Simulation summary

Within Boltzmann equation in r²SCAN, WB6O12 (R-3) (temperature: 300) is found to have a mean lattice thermal conductivity at 300 K by the Boltzmann equation in r2SCAN of 2.61 W/(m K), a lattice thermal conductivity in r2SCAN at 300 K in the worst direction of 2.40 W/(m K), a ratio of the lattice thermal conductivity in r2SCAN at 300 K in the best direction to that in the worst of 1.3, a mean width of the phonons, as a share of their frequency, in r2SCAN at 300 K of 3.0 % and a share of the lattice thermal conductivity that is tunnelling between modes at 300 K by the Boltzmann equation in r2SCAN of 13.19 %.
Within Boltzmann equation in r²SCAN+rVV10, cubic TlLaTeSe (F-43m, no. 216) (temperature: 300) is found to have a mean lattice thermal conductivity at 300 K by the Boltzmann equation in r2SCAN of 0.90 W/(m K), a lattice thermal conductivity in its worst direction at 300 K by the Boltzmann equation in r2SCAN of 0.90 W/(m K), a ratio of the best direction's lattice thermal conductivity to the worst's at 300 K by the Boltzmann equation in r2SCAN of 1.00, a mean width of the phonons, as a share of their frequency, at 300 K by the Boltzmann equation in r2SCAN of 2.92 % and a share of the lattice thermal conductivity that is tunnelling between modes at 300 K by the Boltzmann equation in r2SCAN of 13.53 %.
Within Boltzmann equation in r²SCAN, ringwoodite (Mg2SiO4) (temperature: 300) is found to have a mean lattice thermal conductivity at 300 K by the Boltzmann equation in r2SCAN of 33.18 W/(m K), a lattice thermal conductivity in its worst direction at 300 K by the Boltzmann equation in r2SCAN of 33.18 W/(m K), a ratio of the best direction's lattice thermal conductivity to the worst's at 300 K by the Boltzmann equation in r2SCAN of 1.00, a mean width of the phonons, as a share of their frequency, at 300 K by the Boltzmann equation in r2SCAN of 0.80 % and a share of the lattice thermal conductivity that is tunnelling between modes at 300 K by the Boltzmann equation in r2SCAN of 2.00 %. As measured, Mg2SiO4 (forsterite, Pnma) has a thermal conductivity of 5.12 W/(m K) (average over directions).
Within Boltzmann equation in r²SCAN+rVV10, scheelite-type HfGeO4 (temperature: 300) is found to have a mean lattice thermal conductivity at 300 K by the Boltzmann equation in r2SCAN of 13.06 W/(m K), a lattice thermal conductivity in r2SCAN with dispersion forces at 300 K in the worst direction of 10.4 W/(m K), a ratio of the best direction's lattice thermal conductivity to the worst's at 300 K by the Boltzmann equation in r2SCAN of 1.38, a mean width of the phonons, as a share of their frequency, at 300 K by the Boltzmann equation in r2SCAN of 1.00 % and a share of the lattice thermal conductivity that is tunnelling between modes at 300 K by the Boltzmann equation in r2SCAN of 3.00 %.
monoclinic HfSe2S (P21/m, no. 11) (temperature: 300) was studied in Boltzmann equation in r²SCAN+rVV10, where its mean lattice thermal conductivity at 300 K by the Boltzmann equation in r2SCAN equals 2.11 W/(m K), its mean width of the phonons, as a share of their frequency, in r2SCAN with dispersion forces at 300 K equals 5.2 % and its share of the lattice thermal conductivity that is tunnelling between modes at 300 K by the Boltzmann equation in r2SCAN equals 7.00 %.